DFT results

[DFT-r2SCAN] Ag2VAsO6 in P-1, Ti substituting for V, 1 in 4: net spin moment of the cell = 1 μB, largest spin moment on one atom = 0.175 μB
[DFT-r2SCAN] monoclinic Mg3TeSe2 in C2/c, No. 15: bulk modulus = 59 GPa
[r²SCAN+rVV10] TlPmSiS4 in P21/m (remark: 4f levels left out): energy above hull = 0.0 meV/atom, density = 4.88 g/cm³, formation energy with spin-orbit coupling = -1.350 eV/atom
[PET-OMat-S (machine-learned potential)] triclinic Ga7As5Sb2 in P1, No. 1, neutral point defect Ga(Sb) (site 1 of 2), 28-atom cell, from the pure elements: formation energy = 1.11 eV